Simulation summary

Crystal & Symmetry & Functional & Result \\
\hline
PbLuCuSe3 & Cmcm & r2SCAN shifted to the HSE06 gap & calculated onset above band gap 0.35 eV; onset of direct absorption at 10 per μm 2.71 eV; direct absorption at 589 nm 0.00 per μm; efficiency of an ideal solar cell 0.5 μm thick by direct absorption 14.7 % \\
H8 Mg2 Mn1 Sr1 & P-3m1 & r2SCAN shifted to the HSE06 gap & calculated onset above band gap 0.49 eV; onset of direct absorption at 10 per μm 2.98 eV; direct absorption at 589 nm 0.00 per μm; efficiency of an ideal solar cell 0.5 μm thick by direct absorption 3.6 % \\
Cs2SiTe2Se & C2/m & r2SCAN+rVV10 shifted to the HSE06 gap & calculated onset above band gap 0.34 eV; onset of direct absorption at 10 per μm 3.33 eV; direct absorption at 589 nm 0.00 per μm; efficiency of an ideal solar cell 0.5 μm thick by direct absorption 5.7 % \\
LiAg2Cl4 & Imma & r2SCAN shifted to the HSE06 gap & calculated onset above band gap 0.14 eV; onset of direct absorption at 10 per μm 1.04 eV; direct absorption at 589 nm 21 per μm; efficiency of an ideal solar cell 0.5 μm thick by direct absorption 25.2 % \\
Ni1 Np1 O8 Sc2 & C2/m & r2SCAN+U shifted to the HSE06 gap & calculated onset above band gap 0.31 eV; onset of direct absorption at 10 per μm 3.05 eV; direct absorption at 589 nm 0.00 per μm; efficiency of an ideal solar cell 0.5 μm thick by direct absorption 13.9 % \\
K1 Mn1 O5 Y2 & Immm & r2SCAN+U shifted to the HSE06 gap & calculated onset above band gap 0.34 eV; onset of direct absorption at 10 per μm 4.29 eV; direct absorption at 589 nm 0.00 per μm; efficiency of an ideal solar cell 0.5 μm thick by direct absorption 6.8 % \\
Ba1 Mo1 N3 & C2/m & r2SCAN shifted to the HSE06 gap & calculated onset above band gap 0.04 eV; onset of direct absorption at 10 per μm 1.82 eV; efficiency of an ideal solar cell 0.5 μm thick by direct absorption 31.2 % \\
Ag1 Br6 Cs1 Os1 & P312 & r2SCAN+rVV10 shifted to the HSE06 gap & calculated onset above band gap 0.02 eV; onset of direct absorption at 10 per μm 1.30 eV; direct absorption at 589 nm 6.9 per μm; efficiency of an ideal solar cell 0.5 μm thick by direct absorption 28.0 % \\
Li2HfS3 & C2/c & r2SCAN shifted to the HSE06 gap & calculated onset above band gap 0.66 eV; onset of direct absorption at 10 per μm 3.25 eV; direct absorption at 589 nm 0.00 per μm; efficiency of an ideal solar cell 0.5 μm thick by direct absorption 6.1 % \\
Br6 Cr1 Ir1 & C2 & r2SCAN+U+rVV10 shifted to the HSE06 gap & calculated onset above band gap 0.13 eV; onset of direct absorption at 10 per μm 2.77 eV; direct absorption at 589 nm 0.00 per μm; efficiency of an ideal solar cell 0.5 μm thick by direct absorption 12.3 % \\
Fe8 Mn1 O16 Zn3 & P-4m2 & r2SCAN+U shifted to the HSE06 gap & calculated onset above band gap 0.32 eV; onset of direct absorption at 10 per μm 3.09 eV; direct absorption at 589 nm 0.00 per μm; efficiency of an ideal solar cell 0.5 μm thick by direct absorption 9.5 % \\
Cu1 Pb1 Rb1 S2 & P2/c & r2SCAN+rVV10 shifted to the HSE06 gap & calculated onset above band gap 0.70 eV; onset of direct absorption at 10 per μm 2.75 eV; direct absorption at 589 nm 0.40 per μm; efficiency of an ideal solar cell 0.5 μm thick by direct absorption 13.7 % \\
Bi1 Pa1 Te4 & P2/m & r2SCAN+rVV10 shifted to the HSE06 gap & calculated onset above band gap 0.23 eV; onset of direct absorption at 10 per μm 1.83 eV; direct absorption at 589 nm 27 per μm; efficiency of an ideal solar cell 0.5 μm thick by direct absorption 25.0 % \\
Rb3Sr2RhO6 & C2/m & r2SCAN shifted to the HSE06 gap & calculated onset above band gap 0.06 eV; onset of direct absorption at 10 per μm 1.72 eV; direct absorption at 589 nm 0.00 per μm; efficiency of an ideal solar cell 0.5 μm thick by direct absorption 16.8 % \\
Cu3 Lu1 S3 & R-3 & r2SCAN shifted to the HSE06 gap & calculated onset above band gap 0.19 eV; onset of direct absorption at 10 per μm 3.17 eV; direct absorption at 589 nm 0.00 per μm; efficiency of an ideal solar cell 0.5 μm thick by direct absorption 9.7 % \\
ScAlSe3 & Pnma & r2SCAN+rVV10 shifted to the HSE06 gap & calculated onset above band gap 0.23 eV; onset of direct absorption at 10 per μm 3.00 eV; direct absorption at 589 nm 0.00 per μm; efficiency of an ideal solar cell 0.5 μm thick by direct absorption 6.0 % \\
C4H6NO5Rh & P21/c & r2SCAN+rVV10 shifted to the HSE06 gap & calculated onset above band gap 0.03 eV; onset of direct absorption at 10 per μm 2.86 eV; direct absorption at 589 nm 0.00 per μm; efficiency of an ideal solar cell 0.5 μm thick by direct absorption 10.7 % \\
Cl2 Pd1 Se8 & Pbca & r2SCAN+rVV10 shifted to the HSE06 gap & calculated onset above band gap 0.13 eV; onset of direct absorption at 10 per μm 2.51 eV; direct absorption at 589 nm 0.00 per μm; efficiency of an ideal solar cell 0.5 μm thick by direct absorption 14.9 % \\
Cu1 O1 S1 Sc1 & P2221 & r2SCAN shifted to the HSE06 gap & calculated onset above band gap 0.31 eV; onset of direct absorption at 10 per μm 3.37 eV; direct absorption at 589 nm 0.00 per μm; efficiency of an ideal solar cell 0.5 μm thick by direct absorption 5.6 % \\
C8H9N3O & P-1 & r2SCAN+rVV10 shifted to the HSE06 gap & calculated onset above band gap 0.06 eV; onset of direct absorption at 10 per μm 3.06 eV; direct absorption at 589 nm 0.00 per μm; efficiency of an ideal solar cell 0.5 μm thick by direct absorption 3.7 % \\
NaCu2AsSe4 & I-42m & r2SCAN shifted to the HSE06 gap & calculated onset above band gap 0.07 eV; onset of direct absorption at 10 per μm 1.61 eV; direct absorption at 589 nm 52 per μm; efficiency of an ideal solar cell 0.5 μm thick by direct absorption 30.7 % \\
CsNiVBr6 & C2 & r2SCAN+U+rVV10 shifted to the HSE06 gap & calculated onset above band gap 0.10 eV; onset of direct absorption at 10 per μm 4.37 eV; direct absorption at 589 nm 0.00 per μm; efficiency of an ideal solar cell 0.5 μm thick by direct absorption 7.5 % \\
Ni1 Pa1 Pb2 S5 & Cmc21 & r2SCAN shifted to the HSE06 gap & calculated onset above band gap 0.06 eV; direct absorption at 589 nm 2.2 per μm; efficiency of an ideal solar cell 0.5 μm thick by direct absorption 27.6 % \\
Ba1 Ge7 P12 & R-3 & r2SCAN shifted to the HSE06 gap & calculated onset above band gap 0.14 eV; onset of direct absorption at 10 per μm 2.27 eV; direct absorption at 589 nm 3.9 per μm; efficiency of an ideal solar cell 0.5 μm thick by direct absorption 24.5 % \\